VCr2S6 (P-31m) / LDA (remark: doubtful: it includes the strain energy of another functional's geometry) / enthalpy of mixing ΔH_mix from the P-3m1 end members VS2 and CrS2 16.96 meV atom⁻¹